Simulation summary

At the r²SCAN level, monoclinic K2LiAsO4 (space group C2/m, monoclinic) shows a unit cell volume of 478.4 Å³ and a number of atoms in the cell of 32.

At the r2SCAN+rVV10 level, rhombohedral KAgCl2 (space group R-3m, rhombohedral) shows a unit cell volume (hexagonal axes, 12 atoms) of 297.2 Å³ and a volume per atom of 24.77 Å³.

At the r²SCAN level, tetragonal HfNbSi2SbS (space group P4/nmm, tetragonal) shows a cell volume V (12 atoms) of 209.8 Å³.

According to r²SCAN, Co2RhPt (space group P4/mmm) has a unit cell volume (Z = 1) of 52.20 Å³.

According to r²SCAN, orthorhombic BaSnRuO5 (space group Pmma, orthorhombic) has a unit cell volume of 208.3 Å³, a number of atoms in the cell of 16 and a volume per atom of 13.02 Å³.

At the r²SCAN level, rhombohedral Li2MgCdN2 (space group R3m, rhombohedral) shows a volume of the conventional unit cell (hexagonal axes) of 204.1 Å³ and a number of atoms in the cell of 18.

According to r2SCAN+rVV10, trigonal ScGe2InTe5 (space group P3m1, trigonal) has a cell volume V (Z = 1) of 260.5 Å³.

According to r2SCAN+U+rVV10, Cu2AlBr6 (space group C2/m) has a cell volume of 1018 Å³, a number of formula units Z of 4 and a volume per atom of 28.27 Å³.

According to HSE06, rhombohedral Pb3Sn2S3Se2 (space group R3m, rhombohedral) has a unit cell volume (hexagonal axes) of 805.3 Å³ and a number of atoms in the cell of 30.

At the PBEsol level, hexagonal UFeGa (space group P-62m, hexagonal) shows a unit-cell volume of 140.3 Å³ and a number of formula units Z of 3.

At the HSE06+D3 level, monoclinic HgCdGeS4 (space group Pc, monoclinic) shows a unit cell volume (Z = 2) of 328.3 Å³.

At the PBEsol level, trigonal LiInTe2 (space group P-3m1, trigonal) shows a unit-cell volume of 104.7 Å³ and a number of formula units Z of 1.

According to LDA, rhombohedral MgGe2 (space group R-3m, rhombohedral) has a cell volume (hexagonal axes, Z = 3) of 180.5 Å³.

At the LDA level, tetragonal NbWO4 (space group P-42_1m, tetragonal) shows a unit cell volume of 134.5 Å³ and a number of atoms in the cell of 12.

According to r²SCAN, tetragonal ordered La3In0.8Al0.2 (space group P4/mmm, tetragonal) has a cell volume of 647.6 Å³ and a number of atoms in the cell of 20.

According to LDA, tetragonal Si3CGe2 (space group I-4m2, tetragonal) has a unit cell volume (Z = 2) of 198.9 Å³.

According to r²SCAN, hexagonal InZr4N3 (space group P6_3/mmc, hexagonal) has a cell volume V of 235.5 Å³, a number of formula units Z of 2 and a volume per atom of 14.72 Å³.

According to r²SCAN, rhombohedral GaTaO3 (space group R-3, rhombohedral) has a unit cell volume (hexagonal axes) of 494.7 Å³ and a number of atoms in the cell of 30.

According to r2SCAN+rVV10, RbAs (space group P212121) has a unit-cell volume (Z = 8) of 540.6 Å³ and a volume per atom of 33.79 Å³.

At the WC level, cubic BaSnO3 (space group Pm-3m) shows a volume of the conventional unit cell of 71.76 Å³, a number of formula units Z of 1 and a volume per atom of 14.35 Å³.

According to MACE-MPA-0 (machine-learned potential), NbFeNi (space group Pma2) has a unit cell volume (Z = 4) of 158.9 Å³.

According to r²SCAN, trigonal SnGe2Si3 (space group P-3m1, trigonal) has a cell volume of 278.8 Å³ and a number of formula units Z of 2.

According to OFR2, YScAg4 (space group C2/m) has a cell volume V of 232.6 Å³ and a number of atoms in the cell of 12.

According to PET-OMat-S (machine-learned potential), monoclinic TiNbCoSi2 (space group C2/m, monoclinic) has a unit cell volume (20 atoms) of 280.8 Å³.

According to r2SCAN+U, tetragonal Mn3Fe2O2F8 (space group P4_2/mnm, tetragonal) has a unit cell volume (30 atoms) of 364.5 Å³ and a volume per atom of 12.15 Å³.

At the rVV10 level, InGa3Sb4Se4 (space group Cm) shows a volume of the unit cell of 752.4 Å³ and a number of formula units Z of 2.

At the LDA level, monoclinic HfZrSe4 (space group C2/m, monoclinic) shows a unit cell volume of 282.7 Å³ and a number of formula units Z of 2.

According to r2SCAN+rVV10, orthorhombic Li2Si3O7 (space group Aem2, orthorhombic) has a volume of the unit cell (48 atoms) of 564.0 Å³ and a volume per atom of 11.75 Å³.

At the HSE06 level, BaRh2GeAs (space group I4mm) shows a unit cell volume of 213.6 Å³ and a number of atoms in the cell of 10.

According to PBEsol, η2-AlCu has a volume of the conventional unit cell of 272.1 Å³ and a number of formula units Z of 10.

According to r²SCAN, monoclinic Sc5HfN6 (space group C2/m, monoclinic) has a unit cell volume of 272.9 Å³, a number of formula units Z of 2 and a volume per atom of 11.37 Å³.

At the r²SCAN level, CdTe shows a unit cell volume (8 atoms) of 282.1 Å³.